DFT results

r2SCAN+rVV10 run on cubic SrO(100)/α-GaGeTe(0001) finished: work of separation = 0.322 J/m², shortest distance across = 3.55 Å, interface dipole = -0.360 eV
r2SCAN+rVV10 run on rock-salt LiF(100)/rhombohedral KTbS₂(101̄4) finished: work of separation = 0.452 J/m², shortest distance across = 2.40 Å, interface dipole = -0.799 eV
r2SCAN+rVV10 run on P4/nmm LiOH(001) on Pm-3m Ca3BiN(100) finished: work of separation = 1.13 J/m², shortest distance across = 1.02 Å, interface dipole = -1.19 eV
r2SCAN+rVV10 run on cubic Laves phase ScNi₂(110)/rhombohedral Bi(011̄2) finished: work of separation = 2.22 J/m², shortest distance across = 2.56 Å, contact potential = 0.21 eV
r2SCAN+rVV10 run on orthorhombic Ag₃Sn(100)/orthorhombic YCuS₂(100) (remark: this method failed a lab check: work of separation) finished: work of separation = 0.84 J/m²
r2SCAN+rVV10 run on SiC(110) (F4̄3m)/monoclinic TiS₃(001) finished: work of separation = 0.856 J/m², shortest distance across = 1.84 Å, interface dipole = -0.140 eV
r2SCAN+rVV10 run on hexagonal Ru(101̄1)/β-BaB₂O₄(112̄0) (remark: this method failed a lab check: work of separation) finished: work of separation = 0.90 J/m²
r2SCAN+rVV10 run on trigonal Ta₂C(011̄1)/perovskite YScO₃(001) (remark: this method failed a lab check: work of separation) finished: work of separation = 2.11 J/m²
r2SCAN+rVV10 run on Fm-3m SrS(100) on P2/c ZnWO4(010) finished: work of separation = 0.56 J/m², shortest distance across = 2.42 Å, interface dipole = -0.97 eV
r2SCAN+rVV10 run on orthorhombic Co₂Si(001)/hexagonal GaS(0001) (remark: this method failed a lab check: work of separation) finished: work of separation = 0.62 J/m²
r2SCAN+rVV10 run on Fm-3m NiSi2(110) on P21/c La2Si2O7(011) (remark: this method failed a lab check: work of separation) finished: work of separation = 0.652 J/m²
r2SCAN+rVV10 run on orthorhombic Pd₃Te₂(010)/tetragonal ZnGeAs₂(110) (remark: this method failed a lab check: work of separation) finished: work of separation = 1.32 J/m²
r2SCAN+rVV10 run on trigonal Ni₂In₃(011̄1)/hexagonal PtSn(101̄0) finished: work of separation = 1.76 J/m², shortest distance across = 2.42 Å, contact potential = -0.19 eV
r2SCAN+rVV10 run on P63mc PbI2(0001) [4H polytype] on I-42d CuPN2(100) finished: work of separation = 0.206 J/m², shortest distance across = 2.54 Å, interface dipole = -0.865 eV
r2SCAN+rVV10 run on tetragonal MgF₂(110)/tetragonal Sr₄As₂O(110) finished: work of separation = 0.704 J/m², shortest distance across = 2.37 Å, interface dipole = 2.09 eV
r2SCAN+rVV10 run on B2 VTc(111)/hexagonal Ru₇B₃(0001) finished: work of separation = 5.64 J/m², shortest distance across = 2.28 Å, contact potential = -0.72 eV
r2SCAN+rVV10 run on orthorhombic SrSn(111)/orthorhombic Ca₃SiO(100) (remark: this method failed a lab check: work of separation) finished: work of separation = 0.80 J/m²
r2SCAN+rVV10 run on TiN(001) on ZrN(001) (rock salt structure) finished: work of separation = 1.40 J/m², work of adhesion (at most twice the metal's surface energy) = 1.40 J/m², contact angle = 102 degrees, spacing = 2.52 Å
r2SCAN+rVV10 run on I-42d MgGeAs2(110) on I-42d CdGeAs2(110) finished: work of separation = 1.50 J/m², shortest distance across = 2.44 Å, interface dipole = -0.11 eV
r2SCAN+rVV10 run on cubic NaBr(110)/tetragonal CuInSe₂(110) finished: work of separation = 0.579 J/m², shortest distance across = 2.74 Å, interface dipole = -1.07 eV
r2SCAN+rVV10 run on P42/nmc ZrO2(001) on P4/nmm LaOF(001) finished: work of separation = 1.73 J/m², shortest distance across = 2.15 Å, interface dipole = 0.56 eV
r2SCAN+rVV10 run on α-Al(110)/tetragonal LaCuOSe(102), lattice match 3 (remark: this method failed a lab check: work of separation) finished: work of separation = 1.20 J/m²
r2SCAN+rVV10 run on orthorhombic BaZnOS(001)/hexagonal SrAgP(0001) finished: work of separation = 0.66 J/m², shortest distance across = 2.36 Å, interface dipole = 0.78 eV
r2SCAN+rVV10 run on tetragonal BaHfN₂(001)/rock-salt LiF(100) finished: work of separation = 0.560 J/m², shortest distance across = 2.20 Å, interface dipole = -1.32 eV
r2SCAN+rVV10 run on orthorhombic FeP₂(101)/cubic CdS(100) finished: work of separation = 1.62 J/m², shortest distance across = 2.10 Å, interface dipole = -1.34 eV
r2SCAN+rVV10 run on orthorhombic Si₂CN₄(100)/orthorhombic GeSe(100) finished: work of separation = 0.66 J/m², shortest distance across = 1.95 Å, interface dipole = 0.96 eV
r2SCAN+rVV10 run on double perovskite Ca₃WO₆(101̄)/sulvanite-type Cu₃TaTe₄(110) finished: work of separation = 0.967 J/m², shortest distance across = 2.05 Å, interface dipole = 0.301 eV
r2SCAN+rVV10 run on RuAl(110)/SnO(001) (litharge type) interface (remark: this method failed its lab check) finished: work of separation = 1.61 J/m², work of adhesion (at most twice the metal's surface energy) = 1.61 J/m², contact angle = 114 degrees
r2SCAN+rVV10 run on cubic CdTe(110)/cubic Na₂Se(110) finished: work of separation = 0.756 J/m², shortest distance across = 2.72 Å, interface dipole = 1.38 eV
r2SCAN+rVV10 run on hexagonal NbSe₂(0001)/orthorhombic TiSi(110) finished: work of separation = 1.11 J/m², shortest distance across = 2.44 Å, contact potential = 1.64 eV
r2SCAN+rVV10 run on P4/nmm BaHI(001) on P-4m2 AlInP2(112) [zincblende (110)] finished: work of separation = 0.193 J/m², shortest distance across = 3.30 Å, interface dipole = -0.294 eV
r2SCAN+rVV10 run on chalcopyrite CuInTe₂(110)/zinc-blende ZnTe(110) finished: work of separation = 0.890 J/m², shortest distance across = 2.55 Å, interface dipole = 0.00260 eV